{"compound": "zinc-blende SiGe", "space_group": "F-43m", "system": "+1.2% biaxial strain in the (111) plane", "experiment": "Si0.5Ge0.5 (alloy, amorphous): optical gap = 1.45 eV (film, hydrogenated a-Si,Ge:H, about 50 at.% Ge, glow discharge, Tauc plot)", "method": "LC-ωPBE", "computed band gap [eV]": 5.29}
{"compound": "LiCrGe2O6 pyroxene", "method": "DFT-r2SCAN", "bulk modulus [GPa]": 107}
{"compound": "(10-10) NiAs-type titanium monoantimonide surface", "method": "r2SCAN+rVV10", "surface energy per unit area [J/m²]": 1.32}
{"compound": "cubic La2O3", "space_group": "Ia-3", "system": "S on O's site", "method": "DD-RSH-CAM", "remark": "further charges may be stable", "(0/+2) defect level above the top of the valence band [eV]": 2.74, "(0/+2) defect level below the bottom of the conduction band [eV]": 3.48, "acceptor ionization energy (-1/0) [eV]": 5.46, "(-1/0) defect level below the bottom of the conduction band [eV]": 0.76}